AlAsSZn (R3m, rhombohedral), sulfur-on-arsenic antisite; HSE; E(+/0) - E_VBM: 2.24 eV; donor ionization energy (+/0): 0.03 eV
Rb3PdH5 (P4/mbm), K on Rb's site, site 4h at 0.18 0.68 0.5; HSE; E(2+/0) - E_VBM: 1.19 eV; E_CBM - E(2+/0): 2.62 eV
CdInPS (R3m, rhombohedral), tin replacing indium; r2SCAN+rVV10 with HSE06 band edges; E(+/0) - E_VBM: 1.56 eV; donor ionization energy (+/0): 0.01 eV
AlCuTe₄Zn₂ (I4̄2m, tetragonal), interstitial hydrogen; r2SCAN+rVV10 with HSE06 band edges; E(+/-) - E_VBM: 0.78 eV; E_CBM - E(+/-): 1.48 eV
SbScTe₃ (Pnma, orthorhombic), scandium self-interstitial; HSE; E(3+/2+) - E_VBM: 0.67 eV; E_CBM - E(3+/2+): 0.48 eV; E(2+/0) - E_VBM: 0.80 eV; E_CBM - E(2+/0): 0.35 eV
3C-carborundum (F4̄3m, cubic), boron replacing carbon; HSE; E(+/0) - E_VBM: 0.17 eV; donor ionization energy (+/0): 2.06 eV; acceptor ionization energy (0/-): 0.67 eV; E_CBM - E(0/-): 1.56 eV; vs observed: SiC (3C, F-43m): defect level above the valence band 350 meV (for B, shallow acceptor), defect level above the valence band 0.3 eV (for B, acceptor, shallow level)
wurtzite cadmium(II) selenide, hafnium replacing cadmium; DD-RSH-CAM (remark: further charges may be stable); E(2+/+) - E_VBM: 2.04 eV; E_CBM - E(2+/+): 0.07 eV; E(+/0) - E_VBM: 2.09 eV; donor ionization energy (+/0): 0.02 eV
amorphous Ga2O3, Hf on Ga's site, mean over sites; HSE (remark: this method failed its lab check; a learned potential made the glass; only 1 of 6 sites gave a value); E(+/0) - E_VBM: 4.87 eV; donor ionization energy (+/0): -1.00 eV; acceptor ionization energy (0/-): 3.08 eV; E_CBM - E(0/-): 0.79 eV
FO₃SeY (P2₁/m, monoclinic), nitrogen replacing oxygen, atomic position 2e: 0.08, 0.25, 0.48; r2SCAN with HSE06 band edges; E(+/0) - E_VBM: 1.89 eV; donor ionization energy (+/0): 3.61 eV; acceptor ionization energy (0/-): 2.37 eV; E_CBM - E(0/-): 3.13 eV
Ca₃SrTe₄ (Cmmm, orthorhombic), calcium self-interstitial; r2SCAN+rVV10 with HSE06 band edges (remark: further charges may be stable); E(2+/+) - E_VBM: 2.14 eV; E_CBM - E(2+/+): 0.17 eV; E(+/0) - E_VBM: 2.27 eV; donor ionization energy (+/0): 0.04 eV
rutile ZnF2 (P42/mnm), interstitial Zn; DD-RSH-CAM (remark: further charges may be stable); E(2+/+) - E_VBM: 8.18 eV; E_CBM - E(2+/+): 2.10 eV; E(+/0) - E_VBM: 8.57 eV; donor ionization energy (+/0): 1.71 eV
zinc-blende InAs (F-43m), Hf on In's site; HSE (remark: further charges may be stable); E(+/0) - E_VBM: 0.43 eV; donor ionization energy (+/0): 0.00 eV
tetragonal sodium tetrahydridoborate (P4₂/nmc, tetragonal), strontium replacing sodium; r2SCAN with HSE06 band edges; E(+/0) - E_VBM: 6.46 eV; donor ionization energy (+/0): 1.16 eV; acceptor ionization energy (0/-): 7.11 eV; E_CBM - E(0/-): 0.51 eV
Aurivillius-phase SrBi2Ta2O9 (Cmc21), F on O's site, site 4a at 0 0.21 0.48; r2SCAN with HSE06 band edges (remark: further charges may be stable); E(+/0) - E_VBM: 3.75 eV; donor ionization energy (+/0): 0.00 eV
stannite Cu₂SiTe₄Zn (I4̄2m, tetragonal), vacancy on the zinc sublattice; r2SCAN+rVV10 with HSE06 band edges (remark: further charges may be stable); acceptor ionization energy (0/-): 0.04 eV; E_CBM - E(0/-): 0.99 eV; E(-/2-) - E_VBM: 0.16 eV; E_CBM - E(-/2-): 0.87 eV
K2AuP (Cmcm), Ba on K's site; r2SCAN+rVV10 with HSE06 band edges; E(+/0) - E_VBM: 1.46 eV; donor ionization energy (+/0): 0.03 eV